First-principles data

At the r2SCAN+rVV10 level, tetragonal AlInAs₂(100) [zincblende (110)]/tetragonal Cu₂S(101) shows a work of separation of 0.955 J/m^2, a d_min (film–substrate) of 2.29 Å and a dipole potential step across the interface of 0.0604 eV.

At the r2SCAN+rVV10 level, tetragonal InGaSb₂(100) [zincblende (110)]/rhombohedral Sb₂Te₃(0001) shows a work of separation of 0.24 J/m^2 and a d_min (film–substrate) of 3.35 Å.

According to r2SCAN+rVV10, Rh(001) on SiO2(0001) (quartz structure) (remark: this method failed a lab check: a work of adhesion's change between two substrates) has a work of separation of 0.380 J/m^2, a W_adh (upper limit 2 × metal surface energy) of 0.381 J/m^2 and a contact angle of 151 °.

At the r2SCAN+rVV10 level, the MgO(110) (rock salt structure)–Bi(0001) interface (remark: this method failed a lab check: a work of adhesion's change between two substrates) shows a work of separation of 0.560 J/m^2, a W_adh (upper limit 2 × metal surface energy) of 0.556 J/m^2 and a contact angle of 38.1 °. In the lab, Bi on MgO shows a work of adhesion of 0.032 J/m² (single crystal, (110) face, 873 K, liquid metal, from contact angle).

At the r2SCAN+rVV10 level, cubic Pt(100)/tetragonal Sr₃Ti₂O₇(001) (remark: this method failed a lab check: work of separation) shows a work of separation of 1.43 J/m^2.

At the r2SCAN+rVV10 level, orthorhombic ZrGe₂(001)/orthorhombic LaOS(110) (remark: this method failed a lab check: work of separation) shows a work of separation of 1.19 J/m^2.

According to r2SCAN+rVV10, Fm-3m Fe3Al(111) on Fddd TiSi2(001) has a work of separation of 3.90 J/m^2, a d_min (film–substrate) of 2.25 Å and a Φ(film) − Φ(substrate) of 0.09 eV.

According to r2SCAN+rVV10, P63/mmc Ti2InN(0001) on Pm-3m ZrRh3(111) has a work of separation of 5.22 J/m^2, a d_min (film–substrate) of 2.42 Å and a Φ(film) − Φ(substrate) of 0.406 eV.